[r2SCAN with HSE06 band edges] α-MgSO4, native Mg interstitial, at the chemical potential limit most favorable to the defect (remark: further charges may be stable): midgap formation energy = 3.16 eV
[DFT-r2SCAN] Y6Mg2C (space group C2/m, monoclinic): reflection dip wavelength λ_dip = 460 nm, reflectance at the dip = 36 %
[DFT-r2SCAN] Fe2Ni8Ge (space group C2/m, monoclinic): V_zz(Fe) = -0.91 ×10²¹ V/m², EFG asymmetry parameter η at the Fe site = 0.91, V_zz(Ge) = -1.37 ×10²¹ V/m², EFG asymmetry parameter η at the Ge site = 0.19, absolute value of the nuclear quadrupole coupling constant of germanium = 6.48 MHz, highest pure quadrupole resonance frequency of germanium = 1.08 MHz
[DFT-r2SCAN] MnMoO4 (space group P4/nbm), on the lattice of CaMoO4: net spin moment = 0.83 μB per atom
[DFT-r2SCAN] Ti5Si3 (space group I4/mcm, tetragonal), (0 0 1) surface, Si termination above 2 Ti: work function φ = 5.05 eV; vs observed: Ti5Si3 (P63/mcm): work function = 3.71 eV
[DFT-r2SCAN] CaYCu2Sn2 (space group P-3m1): shear modulus = 38.9 GPa, E-modulus = 96.3 GPa, negative ratio of transverse to axial strain = 0.24, ρ = 6.07 g/cm³, hydrostatic bulk modulus = 56.7 GPa, universal anisotropy factor A_U = 0.90
[DFT-r2SCAN] SrAg2GeSi (space group I4mm, tetragonal), (1 0 1) surface, Ag termination above Ge and, on the other side, Sr termination above Ag and Si: mean specific surface energy = 1.01 J m⁻², mean tensile surface stress τ (in-plane average) = 0.4 N/m
[DFT-r2SCAN] BaAgS2 (space group Cmcm, orthorhombic): enthalpy of formation = -1.23 eV/atom
[DFT (LDA)] NiSiP2 (space group P-4m2, tetragonal): mean atomic volume = 16.2 Å³/atom
[r2SCAN+U] BaV(AsO4)2 (space group C2/m): elastic constant C11 = 91.2 GPa, elastic constant C12 = 47.1 GPa, elastic constant C13 = 23.6 GPa, elastic constant C22 = 184 GPa, elastic constant C23 = 40.2 GPa, elastic constant C33 = 97.3 GPa
[DFT-r2SCAN] NpH2 (space group Fm-3m, cubic), (1 1 0) surface, NpH2 termination above NpH2: magnetic moment within the atomic spheres of the uppermost Np atoms = 3.25 μB
[HISS] ordered La2Ni3PtSi0.5Ge3.5 (space group I-42m, tetragonal): D(E) averaged from about 0.4 eV below to about 0.4 eV above E_F = 0.403 states/eV per atom, alloy formation enthalpy from the P-4m2 parent compounds La2Ni3PtGe4 and La2Ni3PtSi4 = 1.921 meV/atom
[DFT-r2SCAN] ordered Sc3SbTe0.5Se1.5 (space group C2/m, monoclinic): N(E_F) with SOC = 0.49 per eV per atom
[DFT-r2SCAN] Mg2Pd (space group P6_222, hexagonal), (10-10) surface: surface formation energy = 0.97 J m⁻²
[r2SCAN+rVV10] Rb3CeNp2S6 (space group C2/m, monoclinic): spontaneous magnetization = 0.30 T
[HSE06+D3] LaH2Br (space group R-3m, rhombohedral), pressure: 3 GPa: frequency of the lowest Γ-point optical mode (negative values denote imaginary frequencies) = 47.33 cm^-1
[r2SCAN+SOC] ordered Ba0.75Sr0.25MgF4 (space group Cm, monoclinic), hole transport (remark: The holes are so heavy that they may hop rather than move in bands, which the calculation assumes): maximum power factor per unit relaxation time (PF/τ) at room temperature = 4.2 ×10¹⁰ W/(m K² s), maximum power factor per unit relaxation time (PF/τ) at 600 K = 5.2 ×10¹⁰ W/(m K² s), maximum power factor per unit relaxation time (PF/τ) at 900 K = 5.7 ×10¹⁰ W/(m K² s)
[DFT-HSE06] UFe5Sn (space group Pnma, orthorhombic): theoretical VBM–CBM gap = 0.00 eV
[DFT-HSE06] KAgHfTe2Se (space group P2_1/m, monoclinic), Ag vacancy: acceptor ionization energy (0/-) = 0.03 eV, acceptor level (0/-) below E_c = 0.59 eV
[r2SCAN+rVV10] Ba2SbTeSe5 (space group Cmc2_1, orthorhombic), (0 0 1) surface, Se termination above Te: work function φ = 5.08 eV
[DFT-HSE06] RhTeS2 (space group C2/m, monoclinic), (001) biaxial strain, ε = +2.4%: mean atomic volume = 21.7 Å³/atom
[DFT-r2SCAN] Lu2Si2O7 (space group C2/m) (remark: without LO-TO splitting): ω_max(Γ) = 1107 cm^-1
[DFT-HSE06] CaPt2O6 (space group P-31m): theoretical band gap in one spin channel = 3.75 eV
[DFT-r2SCAN] Mg2CuAuBi2 (space group Pm, monoclinic): average QTAIM charge of Mg = 1.59 e, average QTAIM charge of Cu = -0.70 e, average QTAIM charge of Au = -1.50 e, average QTAIM charge of Bi = -0.49 e